{"formula": "Tl4IrO4", "sg": "C2/m, no. 12", "xc": "HSE06", "conventional cell volume [Å³]": 415.4, "number of formula units Z": 2}
{"formula": "ThCuSi", "sg": "P63/mmc, no. 194", "xc": "r2SCAN", "volume of the conventional unit cell [Å³]": 121.5, "number of formula units Z": 2, "volume per atom [Å³]": 20.25}
{"formula": "YZn12", "sg": "I4/mmm, no. 139", "xc": "r2SCAN", "unit-cell volume [Å³]": 392.1, "number of atoms in the cell": 26}
{"formula": "BaCaZn2In2", "sg": "P-3m1", "xc": "AM05", "unit cell volume (6 atoms) [Å³]": 159.5}
{"formula": "KBa2BiO5", "sg": "Immm, no. 71", "xc": "PBEsol", "unit-cell volume [Å³]": 333.8, "number of atoms in the cell": 18, "volume per atom [Å³]": 18.55}
{"formula": "Ti3S", "sg": "P6322, no. 182", "xc": "mBEEF", "cell volume V (Z = 2) [Å³]": 134.1}
{"formula": "Cr2Rh", "sg": "Fd-3m, no. 227", "xc": "HSE06", "volume of the conventional unit cell (Z = 8) [Å³]": 286.1}
{"formula": "MgO2", "sg": "Pnnm, no. 58", "xc": "r2SCAN", "unit cell volume (Z = 2) [Å³]": 57.48}
{"formula": "MgNb4VO12", "sg": "P1, no. 1", "xc": "r2SCAN+U", "volume of the conventional unit cell [Å³]": 217.6, "number of formula units Z": 1}
{"formula": "brookite TiO2", "sg": "Pbca", "xc": "r2SCAN", "volume of the conventional unit cell [Å³]": 258.5, "number of formula units Z": 8}
{"formula": "Al", "xc": "PBE+D3(BJ)", "unit cell volume (4 atoms) [Å³]": 63.37}
{"formula": "Sn3SiAs4S4", "sg": "P1, no. 1", "xc": "vdW-DF2", "remark": "doubtful: it relaxed to a cell whose proportions differ from the given one's by over 8%", "unit cell volume [Å³]": 360.8, "number of formula units Z": 1}
{"formula": "TaPt4", "sg": "I4/m, no. 87", "xc": "EAM (force field)", "unit-cell volume (10 atoms) [Å³]": 156.8}
{"formula": "Hg2STe", "sg": "R3m, no. 160", "xc": "Stillinger-Weber (force field)", "unit cell volume (hexagonal axes) [Å³]": 348.2, "number of formula units Z": 3}
{"formula": "delafossite YCuO2", "sg": "R-3m, no. 166", "xc": "r2SCAN+rVV10", "cell volume (hexagonal axes, Z = 3) [Å³]": 182.2, "volume per atom [Å³]": 15.18}
{"formula": "α-KYbW2O8", "xc": "BEEF-vdW", "unit cell volume [Å³]": 662.9, "number of atoms in the cell": 48, "volume per atom [Å³]": 13.81}
{"formula": "Pb4Te3Se", "sg": "Pm-3m, no. 221", "xc": "PBE", "unit cell volume (8 atoms) [Å³]": 273.3}
{"formula": "Sr2RuHfO6", "sg": "I4/m, no. 87", "xc": "MACE-MPA-0 (machine-learned potential)", "volume of the conventional unit cell (Z = 2) [Å³]": 265.4, "volume per atom [Å³]": 13.27}
{"formula": "Au2GaAlO4", "sg": "Pnnm, no. 58", "xc": "PBEsol", "cell volume V [Å³]": 184.1, "number of formula units Z": 2, "volume per atom [Å³]": 11.51}
{"formula": "TaSi2C3", "sg": "P3m1, no. 156", "xc": "PBEsol", "cell volume (Z = 1) [Å³]": 69.46, "volume per atom [Å³]": 11.58}
{"formula": "Na2LaRuO6", "sg": "Fm-3m, no. 225", "xc": "r2SCAN", "unit cell volume [Å³]": 596.5, "number of formula units Z": 4, "volume per atom [Å³]": 14.91}
{"formula": "delafossite SmCuO2", "xc": "r2SCAN+rVV10", "volume of the unit cell (hexagonal axes, Z = 3) [Å³]": 196.6}
{"formula": "R-Nb2O5", "xc": "HSE06", "cell volume [Å³]": 194.6, "number of atoms in the cell": 14}
{"formula": "Ge2BiGaTe5", "sg": "P3m1, no. 156", "xc": "r2SCAN+rVV10", "volume of the unit cell [Å³]": 259.7, "number of formula units Z": 1, "volume per atom [Å³]": 28.85}